Computed values

Crystal  Space group  Case  Theory  Remark  Result
monoclinic CdKPS4  P2_1/m, No. 11  -  r²SCAN+rVV10  -  electron density of states mass 1.4 m_e; effective density of conduction states at 300 K 4.2e+19 per cm³; distance to the next conduction band 0.22 eV; hole mass 1.4 m_e; hole density of states mass 4.3 m_e; effective density of valence states at 300 K 2.3e+20 per cm³
CdHgZn2S4  Cm  -0.75% uniaxial strain along [010]  PBEsol  -  lowest optical phonon at the zone centre (negative if imaginary) 28.39 cm⁻¹
cubic AlIrZrMg  F-43m, No. 216  -  SG4  -  elastic constant C44 103.8 GPa; Poisson's ratio (Hill average) 0.308; longitudinal speed of sound in a polycrystal 5.308 km/s; transverse speed of sound in a polycrystal 2.796 km/s; elastic Debye temperature 366.7 K
dinickel boride (101) [I4/mcm] on a CaZn2As2 (10-11) [P-3m1] substrate  -  -  r²SCAN+rVV10 with HSE06 band edges  this method failed a lab check: a barrier's change between two metals on one substrate  electron barrier 1.12 eV; hole barrier 0.0975 eV
HfZn5  Cmmm  -  r²SCAN  -  volume 15.4 Å³/atom
triclinic Bi2N2Se3  P-1, No. 2  -  HSE06  -  calculated least direct gap 1.54 eV; calculated band gap with spin-orbit coupling 0.33 eV; calculated least direct gap with spin-orbit coupling 0.56 eV
triclinic SnFe6Rb6Si17O48  P1, No. 1  -  r²SCAN+U  -  volume 15.3 Å³/atom
a-Al0.63Sr0.21K0.16O1.24  -  -  r²SCAN+rVV10  a learned potential made the glass; this method failed its lab check; its conductivities tend to be low  Allen-Feldman thermal conductivity (600 K) 0.932 W/(m K)
CuCo3O4  Cmcm  -  r²SCAN+U  -  density 6.46 g/cm³
orthorhombic ZrCu2Cs2Te4  C222, No. 21  -  r²SCAN+rVV10 shifted to the HSE06 gap  -  refractive index at long wavelengths 2.57; electronic permittivity 6.58; refractive index at 589 nm 2.91; birefringence at long wavelengths 0.142; birefringence at 589 nm 0.227; onset of direct absorption at 1 per μm 2.33 eV
tetragonal ZnLa2BaS5  I4/mcm, No. 140  holes in the valence band  r²SCAN + spin-orbit coupling  -  highest power factor over relaxation time (300 K) 9.5 ×10¹⁰ W/(m K² s); highest power factor over relaxation time (600 K) 23 ×10¹⁰ W/(m K² s); highest power factor over relaxation time (900 K) 31 ×10¹⁰ W/(m K² s)
orthorhombic TiOCl  Pmmn, No. 59  -  HSE06+D3  in its own antiferromagnetic order  magnetic moment 0.00 μB/atom
monolayer antimonene on As(01-12)  -  -  r²SCAN+rVV10 with HSE06 band edges  this method failed a lab check: a barrier's change between two contacts, against spectra  electron barrier 0.792 eV; hole barrier 0.677 eV
Na2PuSbTe4  P2/m  -  r²SCAN+rVV10  -  distance to the next valence band of its spin 0.22 eV
rhombohedral Hf2LaNaO6  R3, No. 146  -  r²SCAN  -  electron effective mass 1.15 m_e
cubic In2Mg6N  Fm-3m, No. 225  -  r²SCAN  -  resistivity at 300 K 15.0 μΩ cm
monoclinic Pt8Pd2Ge  C2/m, No. 12  -  r²SCAN  -  calculated band gap 0.00 eV
monoclinic HgY2O4  C2/m, No. 12  -  r²SCANh  without LO-TO splitting  highest zone-center phonon 688 cm-1
LiAgF2  R-3m  -  PBEsol  -  volume 11.7 Å³/atom
LaCuS2  P21/c  -  r²SCAN  -  vibrational free energy (50 K) 31 meV/atom; vibrational free energy (100 K) 27 meV/atom; vibrational free energy (200 K) 7 meV/atom; vibrational free energy (298 K) -23 meV/atom; vibrational free energy (600 K) -159 meV/atom; vibrational free energy (1000 K) -399 meV/atom
rhombohedral ordered GaSe0.5S0.5  R3m, No. 160  +1% uniaxial strain parallel to [1-100]  HSE06+D3(BJ)  -  calculated smallest direct gap 1.965 eV; energy relative to the unstrained cell 0.727 meV/atom; uniaxial stress, positive in tension 1.047 GPa
monoclinic Al2BaGe2O8  C2/c, No. 15  Sb incorporated on the Ge sublattice, frac. coords [0.08, 0.37, 0.52], Wyckoff symbol 8f  r²SCAN with HSE06 band edges  -  transition level above valence band (+1/0) 3.73 eV; transition level below conduction band (+1/0) 2.20 eV; transition level above valence band (0/-1) 4.12 eV; transition level below conduction band (0/-1) 1.81 eV
monoclinic CuPO3F·2H2O  P2_1/c, No. 14  -  r²SCAN+rVV10  -  energy above hull 0.0 meV/atom; cohesive energy 4.23 eV/atom; density 2.74 g/cm³
(110) orthorhombic PtCoAgO4 surface  Imma, No. 74  terminated by a half layer of Ag over O, from the bulk band edges  r²SCAN+U  -  surface electron affinity 4.14 eV